Simulation summary

compound; symmetry; method; volume-normalised absorption cross-section of a small spherical particle in water over 400–700 nm [μm²/μm³]; volume-normalised absorption cross-section of a small spherical particle in water over 700–1350 nm [μm²/μm³]
Sr₃Pd₂Cu₄; C2/m; DFT (r2SCAN); 21; 10